formula  symmetry  case  theory  remark  result
monoclinic InGa₃N₄  Cm  v(N) defect, 2a position, fractional coordinates 0.43, 0, 0.74, equilibrated with the crystal's decomposition phases  r2SCAN with HSE06 band edges  further charges may be stable  defect formation energy at the valence band maximum (q = +1) -0.41 eV; defect formation energy at the valence band maximum (q = 0) 1.75 eV
orthorhombic ZnBeTe₂  Pmn2₁  Hᵢ defect, under the most favorable growth conditions for the defect  r2SCAN+rVV10 with HSE06 band edges  -  defect formation energy at the valence band maximum (q = +1) 1.57 eV; defect formation energy at the valence band maximum (q = -1) 2.44 eV